First-principles data

Task: estimate the r2SCAN+rVV10 and r2SCAN result for CdInPS (No. 160) (remark: signs depend on the cell's orientation).
Answer: d15 -3.4 pC/N, d22 -1.9 pC/N, d31 -1.5 pC/N and d33 3.6 pC/N

Q: What does r2SCAN give for Ge3Si13 (No. 1) (remark: signs depend on the cell's orientation)?
A: The d21 is 0.0 pC/N, the d22 is 0.0 pC/N, the d23 is 0.0 pC/N, the d24 is 0.0 pC/N, the d25 is 0.0 pC/N and the d26 is 0.0 pC/N.

Q: What does r2SCAN+U and HSE06 give for Zn3MnFe8O16 (No. 115) (remark: signs depend on the cell's orientation)?
A: The d15 is 1.0 pC/N and the d31 is 0.5 pC/N.

Q: What does r2SCAN give for MoO3 (No. 7) (remark: signs depend on the cell's orientation)?
A: The d11 is -68.5 pC/N, the d12 is -48.3 pC/N, the d13 is 104 pC/N, the d15 is 15.3 pC/N, the d24 is -48.9 pC/N and the d26 is -343 pC/N.